With HSE06 hybrid DFT, we obtain for tetragonal Ti$_3$NbCoAl$_5$ [P4mm] a D(E) averaged from about 0.2 eV below to about 0.2 eV above E$_F$ of 0.383 states/eV per atom.